r2SCAN+rVV10 gives Na₂TlGaSe₄ (#121) a per-atom electron population of the occupied Se(4p) states of 4.7 and a VBM-referenced center of mass of the occupied Se 4p partial DOS of -1.80 eV.

r2SCAN + SOC gives TbPdAs (#62) (remark: The undoped crystal's own electrons and holes change the coefficient by 10 μV/K or more up to 10¹⁹ per cm³ at 300 K, up to 10²⁰ at 600 K and up to 10²⁰ at 900 K, and the second set's often at heavier doping and lower temperature too. Those values, of which some even have their sign reversed, hang on the overlap, and on giving electrons and holes the same relaxation time. r2SCAN can close a real gap. In the DFT code and without spin-orbit coupling, HSE06 gives these bands no gap) a Seebeck coefficient along c at zero doping and T = 300 K of -73 uV/K, a Seebeck coefficient along c at zero doping and T = 600 K of -70 uV/K and a Seebeck coefficient along c at zero doping and T = 900 K of -75 uV/K.

r2SCAN+rVV10 gives Ba₂CaNpS₆ (#14) a main component V_zz of the EFG tensor at Ba of -4.27 ×10²¹ V/m², a Ba quadrupolar asymmetry parameter η_Q of 0.44, a magnitude of the Ba quadrupole coupling constant of 24.4 MHz, a highest-frequency Ba NQR line of 12.6 MHz, a main component V_zz of the EFG tensor at Ca of 0.44 ×10²¹ V/m² and a Ca quadrupolar asymmetry parameter η_Q of 0.54.

r2SCAN+rVV10 shifted to the HSE06 gap predicts that KZnAsSe₃ (#11) has a theoretical excess of the optical onset over the energy gap of 0.37 eV, an E_onset (direct absorption, α = 10/μm) of 2.45 eV, a direct optical absorption coefficient α at λ = 589 nm of 0.00 per μm and an ideal PCE at 0.5 μm absorber thickness (direct transitions only) of 15.4 %.

r2SCAN shifted to the HSE06 gap gives Ca2SiS4 (Pnma) an E_onset (direct absorption, α = 1/μm) of 4.67 eV, a theoretical excess of the optical onset over the energy gap of 0.42 eV, an E_onset (direct absorption, α = 10/μm) of 5.09 eV, a direct optical absorption coefficient α at λ = 589 nm of 0.00 per μm and an ideal PCE at 0.5 μm absorber thickness (direct transitions only) of 0.0 %.

r2SCAN+rVV10 predicts that Sr₃In₂Cl₈ (#12) has an E_hull of 112 meV atom⁻¹, an atomisation energy per atom of 3.89 eV atom⁻¹ and a D_calc of 2.84 g/cm^3.

HISS gives ZrPd₅Ga (#123) (-1% uniaxial strain along [001]) a volume per atom of 15.9 Å³/atom.

optB86b-vdW predicts that YLuCr₂O₈ (#119) (no spin) has a density of states within about 0.4 eV of the Fermi energy of 0.787 states/eV per atom.

HSE06 gives SnZrSi2O7 (C2) a theoretical E_g^dir of 4.232 eV.

rVV10 gives a two-dimensional (2D) nanosheet of TaNi₂Te₂ (#62) (1 layer) a cleavage energy of 0.46 J/m².

r2SCAN+U predicts that high-pressure orthorhombic WO₂ has an average Bader volume per W atom of 10.2 Å3 and an average Bader volume per O atom of 11.3 Å3.

HSE06 gives AlSbO₄ (#65) (temperature: 300) a HSE06 κ_ph(300 K) along the crystallographic c axis from the Peierls–Boltzmann equation of 58.29 W/mK.

r²SCAN gives Sc4Ru2Sn5 (P2/m) a bulk elastic modulus of 82 GPa.

r²SCAN predicts that the Ta₅As₄/diamond(110) interface has a specific interfacial energy of 4.26 J/m².

HSE06 predicts that BaBi₂S₄ (#166) (on the lattice of SrBi2S4) has a theoretical E_g^dir of 1.568 eV.

r2SCAN with HSE06 band edges gives gadolinium at the copper position in Cu₂MgSiSe₄ (#31) a non-4f unpaired-electron count for net charge +2 of 0.00, a non-4f unpaired-electron count for net charge +1 of 1, a non-4f unpaired-electron count for net charge 0 of 0.00 and a non-4f unpaired-electron count for net charge -2 of 0.00.